Compound	Symmetry	Theory	Result
BaPd4Ag8	I4/mmm	r²SCAN	average net Bader charge per Ba atom 1.33 e; average net Bader charge per Pd atom -0.32 e; average net Bader charge per Ag atom 0.00 e
ZrMn10Si2 (zirconium manganese silicide)	P21	r²SCAN	average net Bader charge per Zr atom 1.46 e; average net Bader charge per Mn atom 0.03 e; average net Bader charge per Si atom -0.90 e
Ti4Mo2Zn3C3 (titanium molybdenum zinc carbide)	C2/c	r²SCAN	average net Bader charge per Ti atom 1.50 e; average net Bader charge per Mo atom 0.76 e; average net Bader charge per Zn atom -0.67 e; average net Bader charge per C atom -1.83 e
CrRu2Ir	P4/mmm	r²SCAN	average net Bader charge per Cr atom 0.99 e; average net Bader charge per Ru atom -0.11 e; average net Bader charge per Ir atom -0.77 e